| formula | space group | functional | result |
|---|---|---|---|
| CaIn2Ga | I4/mmm | r²SCAN | closest In–Ga contact distance 2.98 Å; closest Ca–Ga contact distance 3.11 Å; closest Ca–In contact distance 3.28 Å |
| potassium thallium lead selenide (KTlPbSe₂) | C2/m, No. 12 | r²SCAN+rVV10 | closest Pb–Se contact distance 2.79 Å; closest Tl–Se contact distance 2.88 Å; closest K–Se contact distance 3.28 Å |
| Ba₃Cu₂O₄Cl₂ | Pmma, No. 51 | r²SCAN+U | closest Cu–O contact distance 1.99 Å; closest Cu–Cl contact distance 2.59 Å; closest Ba–O contact distance 2.65 Å; closest Ba–Cl contact distance 3.17 Å |
| C₉H₉NO₂S | P-1, No. 2 | r²SCAN+rVV10 | closest C–H contact distance 1.08 Å; closest C–N contact distance 1.15 Å; nearest-neighbour C–C distance 1.39 Å; closest O–S contact distance 1.45 Å |
| K3Na2InBr6 | C2/m | r²SCAN+rVV10 | closest Na–Br contact distance 2.98 Å; closest K–Br contact distance 3.15 Å; closest In–Br contact distance 3.22 Å |
| C₁₆H₁₆CaO₅S | Cmc2₁, No. 36 | r²SCAN+rVV10 | closest H–C contact distance 1.08 Å; closest C–O contact distance 1.26 Å; nearest-neighbour C–C distance 1.39 Å; closest O–S contact distance 1.52 Å; closest Ca–O contact distance 2.33 Å |
| La₆Al₂ON | Fm-3m, No. 225 | r²SCAN+rVV10 | closest La–N contact distance 2.50 Å; closest La–O contact distance 2.54 Å; closest La–Al contact distance 3.57 Å |
| La2ScZn | Imm2 | r²SCAN | closest Sc–Zn contact distance 2.78 Å; closest La–Zn contact distance 3.26 Å |
| PdGaO2 | R-3m | r²SCAN | closest Ga–O contact distance 1.97 Å; closest Pd–O contact distance 2.02 Å |
| RbTlCu2I4 | I222 | r²SCAN+rVV10 | closest Cu–I contact distance 2.43 Å; closest Tl–I contact distance 3.49 Å; closest Rb–I contact distance 3.59 Å |
| niobium ruthenium boride (Nb₃RuB₇) | Cmcm, No. 63 | r²SCAN | nearest-neighbour B–B distance 1.68 Å; closest Ru–B contact distance 2.21 Å; closest Nb–B contact distance 2.37 Å |
| silver tantalum niobium telluride (Ag₆TaNbTe₈) | P-4m2, No. 115 | r²SCAN+rVV10 | closest Ta–Te contact distance 2.70 Å; closest Nb–Te contact distance 2.71 Å; closest Ag–Te contact distance 2.73 Å |
| TlCuMnTe₂Se | P2₁/m, No. 11 | r²SCAN+rVV10 | closest Mn–Se contact distance 2.52 Å; nearest-neighbour Cu–Cu distance 2.59 Å; closest Cu–Te contact distance 2.59 Å; closest Tl–Se contact distance 3.16 Å |
| cubic perovskite RbUO₃ | - | r²SCAN+U | closest U–O contact distance 2.17 Å; closest Rb–O contact distance 3.07 Å |
| NdTe | Fm-3m | r²SCAN+rVV10 | closest Nd–Te contact distance 3.16 Å |
| Ca3ZnN | Pm-3m | r²SCAN | closest Ca–N contact distance 2.43 Å; closest Ca–Zn contact distance 3.44 Å |
| potassium yttrium neptunium sulfide (K₃Y₂NpS₆) | C2/m, No. 12 | r²SCAN+rVV10 | closest Y–S contact distance 2.76 Å; closest Np–S contact distance 2.82 Å; closest K–S contact distance 3.14 Å |
| Ni₉Pd₂Pt intermetallic | P4/mmm, No. 123 | r²SCAN | nearest-neighbour Ni–Ni distance 2.55 Å; closest Ni–Pd contact distance 2.55 Å; closest Ni–Pt contact distance 2.56 Å |
| Cs₂TlAsCl₆ | P2₁/c, No. 14 | r²SCAN+rVV10 | closest As–Cl contact distance 2.49 Å; closest Tl–Cl contact distance 2.97 Å; closest Cs–Cl contact distance 3.63 Å |
| silver chromium tantalum sulfide (Ag₂Cr₃TaS₈) | P222₁, No. 17 | r²SCAN | closest Cr–S contact distance 2.37 Å; closest Ta–S contact distance 2.37 Å; closest Ag–S contact distance 2.41 Å |
| zinc gallium chromium sulfide (Zn₃GaCr₈S₁₆) | R3m, No. 160 | r²SCAN | closest Ga–S contact distance 2.32 Å; closest Zn–S contact distance 2.33 Å; closest Cr–S contact distance 2.39 Å |
| CaAg2Sn2 | C2/m | r²SCAN | closest Ag–Sn contact distance 2.77 Å; nearest-neighbour Sn–Sn distance 2.77 Å; closest Ca–Sn contact distance 3.48 Å |
| CePaO4 | I41/amd | r²SCAN | closest Pa–O contact distance 2.32 Å; closest Ce–O contact distance 2.43 Å |
| CsSmS2 | R-3m | r²SCAN+rVV10 | closest Sm–S contact distance 2.82 Å; closest Cs–S contact distance 3.48 Å |
| thallium actinium neptunium oxide (Tl₄AcNp₃O₁₂) | Im-3m, No. 229 | r²SCAN | closest Np–O contact distance 1.95 Å; closest Ac–O contact distance 2.44 Å; closest Tl–O contact distance 3.11 Å |
| gold tin bismuth antimonide (Au₄SnBi₂Sb) | I4/mmm, No. 139 | r²SCAN+rVV10 | closest Au–Sn contact distance 2.85 Å; closest Au–Bi contact distance 2.88 Å; closest Au–Sb contact distance 2.88 Å |
| CaYON | P4/mmm, No. 123 | r²SCAN | closest Ca–O contact distance 2.42 Å; closest Y–N contact distance 2.42 Å |
| CuNpCl6 | C2/m | r²SCAN+U+rVV10 | closest Cu–Cl contact distance 2.33 Å; closest Np–Cl contact distance 2.53 Å |
| Ag (silver) | P6/mmm, No. 191 | r²SCAN | nearest-neighbour Ag–Ag distance 2.70 Å |
| Ti₈Ir₇Al₁₅ intermetallic | Imm2, No. 44 | r²SCAN | closest Ir–Al contact distance 2.49 Å; closest Ti–Ir contact distance 2.55 Å; closest Ti–Al contact distance 2.57 Å |
| Ra2InO3Br | P4/nmm | r²SCAN | closest In–O contact distance 2.09 Å; closest Ra–O contact distance 2.68 Å; closest Ra–Br contact distance 3.35 Å |
| cesium manganese arsenide (CsMnAs) | P4/nmm, No. 129 | r²SCAN+rVV10 | closest Mn–As contact distance 2.60 Å; closest Cs–As contact distance 3.54 Å |